DFT results

When barium metatantalate in Amm2, no. 38 is calculated with r2SCAN meta-GGA, the magnetic moment is 0.00 μB per formula unit. When Mn3Co4Ga in I4/mmm, no. 139 is calculated with HSEsol, the net magnetic moment is 16.19 μB/formula unit. When BaCu3O4 in Cmmm, no. 65 is calculated with r2SCAN meta-GGA (remark: doubtful; other calculations of this phase find no net moment), the total spin moment is 1.00 μB/formula unit. We ran HSE06 hybrid DFT on α-PbO2-type GeO2 in Pbcn and found that its magnetic moment per formula unit is 0.00 μB. We ran r2SCAN meta-GGA on Na3Mn2AsO6 in C2/m, no. 12 and found that its magnetic moment is 0.00 μB/formula unit. When YScFe2Ge2C in Cm is calculated with r2SCAN meta-GGA, the net magnetic moment is 0.00 μB per formula unit. We ran r²SCAN+rVV10 on Na2AlIO6 in R3 and found that its total spin moment per formula unit is 0.00 μB. We ran r²SCAN+rVV10 on NiIn8As7S32 in C2, no. 5 (remark: the magnetic order is undecided) and found that its magnetic moment is 1.00 μB per formula unit. We ran r²SCAN+U on SrCuMg(PO4)2 in P-1, no. 2 and found that its net moment is 0.00 μB per formula unit. We ran r²SCAN+rVV10 on CuZn2AlTe4 in Pnma, no. 62 and found that its total magnetic moment per formula unit is 0.00 μB. We ran r²SCAN+rVV10 on Pt4CoAl5 in P4/mmm (remark: another spin order may be lower) and found that its net magnetic moment is 0.91 μB per formula unit. When CdVFeO4 in Pnma, no. 62 is calculated with r2SCAN meta-GGA, the total magnetic moment is 0.00 μB per formula unit. We ran r2SCAN meta-GGA on YCrMoN4 in Pnma, no. 62 and found that its total magnetic moment is 0.00 μB/formula unit. When ScRe2 in P63/mmc is calculated with DFT (PBE), the magnetic moment per formula unit is 0.00 μB. We ran DFT-LDA on K2MoOF5 in I4mm, no. 107 (remark: another spin order may be lower) and found that its total magnetic moment is 1.00 μB per formula unit. We ran r2SCAN meta-GGA on La5Ga2As in I4/mcm and found that its total magnetic moment is 0.47 μB/formula unit.